First-principles data

## cubic NbFeSb [F-43m]
DFT (PBE) results
cell volume V: 211.0 Å³
number of atoms in the cell: 12

## rhombohedral SrAg2Al [R3m]
r2SCAN+SOC results
unit cell volume (hexagonal axes, Z = 3): 304.2 Å³

## CsNa2Sb [Fm-3m]
HSE06+D3 results
volume of the unit cell (Z = 4): 473.4 Å³

## monoclinic LaNi2B2 [C2/c]
r2SCAN+rVV10 results
unit-cell volume: 260.1 Å³
number of formula units Z: 4

## tetragonal AlGe2Sb [I-42d]
DFT-LDA results
volume of the unit cell (16 atoms): 407.4 Å³

## orthorhombic In2SeS [Pmn2_1]
DFT (PBEsol) results
remark: doubtful: it relaxed to a cell whose proportions differ from the given one's by over 8%
unit-cell volume: 195.2 Å³
number of formula units Z: 2

## tetragonal Mg2HfIr5B2 [P4/mbm]
DFT (PBEsol) results
unit cell volume: 274.4 Å³
number of atoms in the cell: 20
volume per atom: 13.72 Å³

## Al5InSb6 [P31m]
r2SCAN meta-GGA results
unit cell volume: 363.7 Å³
number of atoms in the cell: 12

## hexagonal Ti4AuZnC2 [P-6m2]
r2SCAN meta-GGA results
volume of the unit cell: 110.1 Å³
number of atoms in the cell: 8

## triclinic Hg8Cd7ReTe8S8 [P1]
r2SCAN meta-GGA results
volume of the conventional unit cell: 962.6 Å³
number of atoms in the cell: 32
volume per atom: 30.08 Å³

## triclinic Li3Fe4ZnO8 [P-1]
PBE+U results
volume of the conventional unit cell: 153.1 Å³
number of formula units Z: 1

## monoclinic HfSnS2Se2 [C2]
PET-OMat-S (machine-learned potential) results
unit-cell volume (Z = 2): 395.2 Å³
volume per atom: 32.93 Å³

## monoclinic CoPtNi2 [P2/m]
EAM (force field) results
cell volume V (Z = 1): 46.48 Å³

## orthorhombic Hf6Nb2VIn3 [Cmmm]
r2SCAN meta-GGA results
remark: doubtful
volume of the conventional unit cell: 495.4 Å³
number of formula units Z: 2

## cubic Li2RhGa [F-43m]
DFT (PBEsol) results
unit cell volume (16 atoms): 207.0 Å³
volume per atom: 12.94 Å³

## NbCrGe [P3m1]
SevenNet-l3i5 (machine-learned potential) results
remark: doubtful: it relaxed to a cell whose proportions differ from the given one's by over 8%
unit cell volume (Z = 1): 47.17 Å³

## monoclinic ZnN2H4S [P2_1]
PET-OMAD-S (machine-learned potential) results
cell volume V: 158.7 Å³
number of atoms in the cell: 16

## PdCo2NiSi8 [C2/m]
r2SCAN meta-GGA results
unit-cell volume: 319.0 Å³
number of formula units Z: 2

## Hf2MnTe4 [C2/m]
DFT (PBEsol) results
unit cell volume: 346.9 Å³
number of atoms in the cell: 14

## PdNiIn3 [P3m1]
DFT (PBEsol) results
cell volume V: 92.60 Å³
number of formula units Z: 1

## BaSrSi12 [Amm2]
PW91 results
volume of the unit cell: 561.8 Å³
number of formula units Z: 2

## orthorhombic Ca4Co2NiPtN4 [Fmmm]
OFR2 results
conventional cell volume (48 atoms): 713.3 Å³

## monoclinic NaBiO2 [Cc]
r2SCAN+rVV10 results
unit cell volume: 242.6 Å³
number of atoms in the cell: 16

## triclinic Hf2TiVO8 [P-1]
DFT (PBEsol) results
unit cell volume: 134.4 Å³
number of atoms in the cell: 12

## alpha-MnMoO4
r2SCAN meta-GGA results
volume of the unit cell: 679.2 Å³
number of atoms in the cell: 48
volume per atom: 14.15 Å³

## tetragonal WPtRu [P4/nmm]
DFT (PBEsol) results
volume of the conventional unit cell: 88.04 Å³
number of formula units Z: 2

## TlKS [Pnma]
SCAN results
unit cell volume: 359.7 Å³
number of atoms in the cell: 12

## tetragonal Ga2Al4P3Sb3 [P-4m2]
DFT (PBEsol) results
volume of the conventional unit cell: 292.1 Å³
number of atoms in the cell: 12

## ZnPd5As [P4/mmm]
DFT (PBEsol) results
volume of the conventional unit cell: 105.3 Å³
number of formula units Z: 1

## LaInSb2 [P21/m]
r2SCAN+rVV10 results
unit cell volume: 234.6 Å³
number of atoms in the cell: 8

## tetragonal LaY3Ag2 [P4/mmm]
MACE-MPA-0 (machine-learned potential) results
unit cell volume: 167.0 Å³
number of atoms in the cell: 6

## tetragonal ScMnNS [P4/mmm]
DFT-LDA results
unit cell volume: 49.71 Å³
number of formula units Z: 1